Calculated properties

## Pb3GeO5 (space group P21)
r2SCAN with HSE06 band edges results
n type limit below conduction band: 0.33 eV

## LaAl(BO3)2 (space group R-3), holes
HSE06 with spin–orbit coupling results
highest power factor over relaxation time (300 K): 33 ×10¹⁰ W/(m K² s)
highest power factor over relaxation time (600 K): 33 ×10¹⁰ W/(m K² s)
highest power factor over relaxation time (900 K): 29 ×10¹⁰ W/(m K² s)